DFT results

formula  symmetry  method  remark  result
lead gadolinium silver telluride PbGdAgTe3  P2_1/m  r2SCAN+rVV10  -  total spin moment per formula unit 0.00 μB
nickel chromium fluoride NiCrF6  R-3  PBEsol+SOC  not the ground state  net magnetic moment 4.0 μB per formula unit